WMo2O6 (100) in P42/mnm by DFT (r2SCAN) → surface energy 1.35 J/m²
Ba2LaInO5 in Cmc21, holes by HSE06 with spin–orbit coupling → Seebeck coefficient at 900 K (doping 1e+18 per cm³) 809 μV/K, Seebeck coefficient at 900 K (doping 1e+19 per cm³) 611 μV/K, Seebeck coefficient at 900 K (doping 1e+20 per cm³) 413 μV/K, Seebeck coefficient at 900 K (doping 1e+21 per cm³) 219 μV/K